HSE run on Y6Rh5Cu in Cmmm finished: calculated band gap = 0.00 eV
HSE run on Y5Ru4Ni in P4/mmm, (101) surface, 9.9 Å film finished: calculated band gap = 0.00 eV
r²SCAN run on Mg2PtZn6 in C2/m finished: calculated band gap = 0.00 eV
r2SCAN+rVV10 run on Sr2LuBiO6 in P21/c finished: calculated band gap = 2.51 eV